Computed values

optB86b-vdW predicts that intermetallic MnAu₂ (#139) has a unit cell volume (6 atoms) of 98.42 Å³ and a volume per atom of 16.40 Å³.
HSE06 hybrid DFT predicts that intermetallic Ru₂CoAl₂ (#139) has a volume of the unit cell of 133.7 Å³, a number of formula units Z of 2 and a volume per atom of 13.37 Å³.